First-principles data

crystal, symmetry, case, method, remark, result
CaHf4N5, "I4/m, No. 87", -, r²SCAN, -, net magnetic moment μ 0.00 Bohr magnetons per atom
HfAuAg, -, "(110) thin film, thickness ~8 Å, Cd replacing the outermost Ag atoms", HSE, -, work function φ 4.43 eV
BiCdO2At, "P2_1/m, No. 11", -, r²SCAN+rVV10, -, number of electrons in occupied 2p states per O atom 5.1; occupied O 2p band centre relative to the VBM -3.02 eV; number of electrons in occupied 6p states per At atom 5.5; occupied At 6p band centre relative to the VBM -1.53 eV
C7H9Cl4Hg2NO, P-1, -, r²SCAN+rVV10, -, shortest H–O bond length 0.97 Å; shortest H–C bond length 1.08 Å; shortest N–C bond length 1.34 Å; shortest N–Hg bond length 2.15 Å; shortest H–Cl bond length 2.24 Å; shortest Hg–Cl bond length 2.34 Å
FeNi2Pt, "I-4m2, No. 119", -, r²SCAN, -, unscreened Drude plasma energy 5.67 eV; lowest bare plasma energy over all polarisations 5.60 eV; −ε_1/ε_2 at 633 nm 0.17; solar absorptivity of the opaque material 33 %; visible light transmission (VLT) through a 10 nm film 14 %; width of the photon-energy range with hyperbolic dispersion 0.00 eV
CuNiS2, "I-42d, No. 122", -, r²SCAN, -, visible light transmission (VLT) through a 10 nm film 67 %; width of the photon-energy range with hyperbolic dispersion 0.00 eV; mean imaginary dielectric constant ε₂ due to interband transitions at wavelengths of 800 to 2500 nm 50
MgZn2TeO6, "C2/c, No. 15", electron carriers, r²SCAN with spin–orbit coupling, -, maximum PF/τ at 300 K 2.3 ×10¹⁰ W/(m K² s); maximum PF/τ at 600 K 6.4 ×10¹⁰ W/(m K² s); maximum PF/τ at 900 K 11 ×10¹⁰ W/(m K² s)
Y3CSb, "P4/mbm, No. 127", -, r²SCAN, -, rigidity modulus 53.1 GPa; Young's modulus 132 GPa; Poisson's ratio 0.24; calculated density 5.75 g/cm³; bulk modulus B 85.4 GPa; universal anisotropy factor A_U 0.01
Li6Mg2SnSe6, "R-3, No. 148", -, r²SCAN, -, net magnetic moment μ 0.00 Bohr magnetons per atom
"cubic CdS(100)/AlInAs2(001) [zincblende (100)] heterojunction, fit 4", -, -, HSE, not checked against measurements, valence band step from AlInAs2 to CdS -1.06 eV; conduction band step from AlInAs2 to CdS -0.37 eV
ordered Sr0.375Ca0.625MnO3, "Pmc2_1, No. 26", -, r²SCAN+U, -, bulk modulus K 191 GPa
(010)-oriented HoCrB4 surface, "Pbam, No. 55", 2 B termination above Ho, r²SCAN, 4f moments left out, local magnetic moment of the topmost Cr atoms 1.38 μ_B
YSc2IrO8, Cmmm, -, r²SCAN, -, number of electrons in occupied 2p states per O atom 4.8; normalized first moment of the occupied O 2p projected density of states about E_F -2.67 eV
Mn2Ru(CN)6, "P-31m, No. 162", -, HSE, -, calculated smallest valence-to-conduction band separation at the same k-point 4.61 eV; calculated band-gap energy (incl. SOC) 4.51 eV
ordered Hf0.5Zr0.5O2, "P-4m2, No. 115", "zirconium vacancy, defect formation energy minimized over growth conditions", r²SCAN with HSE06 band edges, -, "E_f(q = +1, E_F = E_VBM) 4.05 eV; E_f(q = -1, E_F = E_VBM) 7.52 eV; E_f(q = -3, E_F = E_VBM) 11.67 eV; E_f(q = -4, E_F = E_VBM) 12.94 eV"
CaPd3P2, "C2/m, No. 12", -, r²SCAN, -, average Bader volume of Ca 12.9 Å^3; average Bader volume of Pd 17.3 Å^3; average Bader volume of P 17.3 Å^3
Mn3Si, "I4/mmm, No. 139", -, r²SCAN+rVV10, -, net magnetic moment μ 0.27 Bohr magnetons per atom
In2Ga4AlP7, "Imm2, No. 44", "uniaxial [100] strain of +2%, laterally clamped", GGA-PBEsol, -, lowest Γ-point phonon frequency excluding acoustic modes (imaginary reported as negative) 51.06 cm-1
Rb4MnF6, R-3c, -, r²SCAN+U shifted to the HSE06 gap, -, n_∞ 1.46; high-frequency dielectric constant 2.12; refractive index n (λ = 589 nm) 1.46; Δn (long-wavelength limit) 0.004; birefringence at a wavelength of 589 nm 0.004; V_d 85
ordered Zr0.5Ti0.5Ni, "P2_1/m, No. 11", -, r²SCAN, -, imaginary part of the dielectric constant due to interband transitions at 0.5 eV 62; imaginary part of the dielectric constant due to interband transitions at 0.75 eV 59; imaginary part of the dielectric constant due to interband transitions at 1 eV 41; imaginary part of the dielectric constant due to interband transitions at 1.25 eV 35; imaginary part of the dielectric constant due to interband transitions at 1.5 eV 28; imaginary part of the dielectric constant due to interband transitions at 2 eV 22
YbFe2O4, "R-3m, No. 166", -, B3LYP, -, enthalpy of formation -2.34 eV/atom
IrInSn3, "Pmma, No. 51", -, r²SCAN, -, mean imaginary dielectric constant ε₂ due to interband transitions at wavelengths of 800 to 2500 nm 28
Nb2Pd9Zn, "P4/mmm, No. 123", -, r²SCAN, -, rigidity modulus 84.3 GPa; Young's modulus 221 GPa; Poisson's ratio 0.31; calculated density 11.1 g/cm³; bulk modulus B 195 GPa; universal anisotropy factor A_U 0.39
V3NiC, "P2_1/m, No. 11", -, r²SCAN, -, μ_0M 0.044 T; P(E_F) -5 %
K2EuNb6Cl18, "R-3, No. 148", -, r²SCAN, -, volume per atom 24.5 Å3/atom
Rb2MnSe2, "Ibam, No. 72", "substitutional sodium impurity at the rubidium site, sublattice concentration 1/12", BEEF-vdW, not the ground state; doubtful: it includes the strain energy of another functional's geometry, substitutional energy 0.58 eV
Mn5CrO8, "C2/m, No. 12", -, r²SCAN+U, -, "O rms displacement from equilibrium along a, ⟨u_a²⟩^(1/2), at 298 K 0.079 Å; r.m.s. amplitude of vibration of oxygen parallel to the b axis at 298 K 0.075 Å; root-mean-square displacement of oxygen along the c axis at 298 K 0.075 Å"
ZrHfSe4, C2/m, -, r²SCAN+rVV10, -, lowest Γ-point phonon frequency excluding acoustic modes (imaginary reported as negative) 59.71 cm-1
C9H13ClCuN2O3, P21, -, r²SCAN+rVV10 shifted to the HSE06 gap, -, direct absorption onset at α = 1 μm⁻¹ 4.56 eV; calculated absorption onset relative to the band gap 0.70 eV; direct absorption onset at α = 10 μm⁻¹ 5.04 eV; direct absorption coefficient at 589 nm 0.00 per μm; limiting efficiency of a 0.5-micrometre-thick solar cell based on the direct absorption spectrum 0.0 %
Ca3Y3Pd4, "Amm2, No. 38", -, r²SCAN, -, intensity reflection coefficient at 450 nm 45 %; intensity reflection coefficient at 550 nm 56 %; intensity reflection coefficient at 633 nm 57 %; intensity reflection coefficient at 650 nm 58 %
C6H12MgO14P2, "P-1, No. 2", -, r²SCAN and r²SCAN+rVV10, -, static dielectric constant ε_0 4.2
Rb2PtCl6, Fm-3m, Ni on Pt's site, r²SCAN+rVV10 with HSE06 band edges, further charges may be stable, "zero-phonon line for hole capture in charge state -1 2.18 eV; relaxation energy for hole capture in charge state -1 0.67 eV; mean phonon energy ħω for hole capture at q = -1 21 meV; HR factor S, lower limit (h⁺ capture, charge state -1) 32.2; ΔE_b (classical, nonradiative hole capture, q = -1) 0.84 eV; photoluminescence peak energy for radiative recombination of a valence-band hole with the defect in charge state -1 1.51 eV"